crystal & space group & method & unit-cell volume (Z = 2) [Å³] & volume per atom [Å³] \\
\hline
KAg$_2$SbS$_4$ & I$\bar{4}$2m, No. 121 & r²SCAN & 406.2 & 25.39 \\